Calculations on AgIn₃Sb₂Te₂ (P4̄m2, tetragonal) with Boltzmann equation in r²SCAN+rVV10 (remark: without scattering by electrons) yield a ratio of the best direction's lattice thermal conductivity to the worst's at 300 K by the Boltzmann equation in r2SCAN of 1.61, a lattice thermal conductivity in its worst direction at 300 K by the Boltzmann equation in r2SCAN of 1.94 W/(m K) and a mean lattice thermal conductivity in r2SCAN with dispersion forces at 300 K of 2.72 W/(m K).